DFT results

We ran DFT (r2SCAN) on IrLiK3O4 (C2/c) (at 300 kelvin) and found that its median heat-carrier speed in the most thermally conductive direction is 2.0 km s⁻¹ and its median lifetime of the phonons responsible for heat conduction along the easiest heat-flow direction is 2.7 ps. When AlGaMn4C2 (P-6m2) is calculated with DFT (r2SCAN), the net magnetization is 0.00 μ_B/atom. We ran r2SCAN+rVV10 on Bi4Ag3SrBa2 (P-4m2) and found that its ρλ along the worst axis is 649 ×10⁻¹⁶ Ω m². We ran DFT (r2SCAN) on CuNi7 (Fm-3m) and found that its elastic modulus c11 is 285 GPa, its elastic modulus c12 is 177 GPa and its elastic modulus c44 is 140 GPa. We ran DFT (r2SCAN) on ZnPd2Ti (I4/mmm) and found that its ρλ along the worst axis is 60.4 ×10⁻¹⁶ Ω m². When TiZrCS (P-3m1) is calculated with DFT (r2SCAN), the calculated band gap E_g is 0.00 eV. When Ba5Al6 (P-6m2) is calculated with DFT (r2SCAN), the elastic modulus c11 is 54.6 GPa, the elastic modulus c12 is 12.8 GPa, the elastic modulus c13 is 16.9 GPa, the elastic modulus c33 is 55.1 GPa and the elastic modulus c44 is 14.7 GPa. We ran DFT (r2SCAN) on In2HfF6 (P-3m1) and found that its average partial charge on indium by Bader partitioning is 0.87 e, its average partial charge on hafnium by Bader partitioning is 2.93 e and its average partial charge on fluorine by Bader partitioning is -0.78 e. We ran r2SCAN+rVV10 on C4H4O6Pb (P212121) and found that its 2p orbital population per C atom (occupied states) is 2.2, its mean energy of the filled carbon 2p states measured from the valence band edge is -5.98 eV, its 2p orbital population per O atom (occupied states) is 4.7 and its mean energy of the filled oxygen 2p states measured from the valence band edge is -3.63 eV. We ran BEEF-vdW on CuRuNbHf (Pmmm) and found that its cell volume per atom is 16.5 Å³/atom. When ZrHf3O8 (I-42m) (at 300 kelvin) is calculated with DFT (r2SCAN), the third-order anharmonic force in classically sampled thermal configurations as a percent of the harmonic force is 12, the four-phonon share of heat-carrying phonon scattering in per cent is 16 and the percentage of κ_lat carried by phonon coherences is 26. When YBaSe2F (P4/mmm) is calculated with r2SCAN+D3(BJ), the cell volume per atom is 26.8 Å³/atom. When tetragonal Sn(100) on cubic SrTiO3(100) is calculated with r2SCAN+rVV10 with HSE06 band edges (remark: this method failed a lab check: a barrier's change between two metals on one substrate), the n-type barrier height is 0.45 eV and the p-type barrier height is 2.89 eV. We ran DFT (r2SCAN) on Al2Ag3Yb (Cmmm) and found that its calculated band gap E_g is 0.00 eV. When Pt8Ge2B (C2/m) is calculated with DFT (r2SCAN), the unscreened free-electron (Drude) plasma energy is 3.58 eV, the unscreened plasma energy (minimum over polarisation directions) is 3.20 eV, the plasmonic quality factor −ε_1/ε_2 at 633 nm is 0.15, the solar absorptance of an opaque sample is 39 %, the daylight transmittance of a 10 nm film is 23 % and the spectral width of the indefinite-permittivity range is 0.00 eV. We ran DFT (r2SCAN) on AlLuO3 (Cmcm) and found that its energy separation ΔE to the next valence band is 0.04 eV. We ran DFT (r2SCAN) on Ta2MnBa3O9 (P-3m1) and found that its largest atomic magnetic moment is 4.19 μB, its spontaneous magnetization is 0.00 T and its energy gain of the FM state over the most stable alternative spin configuration is -5 meV per magnetic atom. When Ga4BaO7 (C2/c) is calculated with DD-r2SCANH with spin-orbit coupling, the minimum direct energy gap less the fundamental gap with the dielectric-dependent hybrid DD-r²SCANH is 0.00 eV. We ran DFT (r2SCAN) on ZnAg2La2 (C2/m) and found that its Drude plasma frequency is 2.57 eV, its r.m.s. Fermi speed is 2.61 ×10⁵ m/s, its bulk resistivity × electron mean free path is 21.7 ×10⁻¹⁶ Ω m², its min. plasma freq. is 2.23 eV, its maximum plasma frequency is 2.78 eV and its best-axis ρλ is 19.5 ×10⁻¹⁶ Ω m². We ran hybrid DFT (HSE06) on SeI3 (C2/m) and found that its calculated min. direct gap is 2.12 eV, its calculated energy gap including spin-orbit interaction is 1.66 eV and its calculated smallest direct gap including spin–orbit coupling (SOC) is 2.01 eV. When interstitial H in Na2PtSe2 (Cmc21) is calculated with r2SCAN with HSE06 band edges, the transition level (+/-) above E_v is 0.89 eV and the transition level (+/-) below E_c is 0.94 eV. When SnZnTe2 (P63mc) is calculated with r2SCAN+rVV10, the heat of formation is -0.28 eV atom⁻¹. We ran hybrid DFT (HSE06) on BaSc2Se4 (Pnma) and found that its calculated band gap E_g is 1.75 eV. When AgMg5 (R32) is calculated with DFT (r2SCAN), the heat of formation is -0.06 eV atom⁻¹.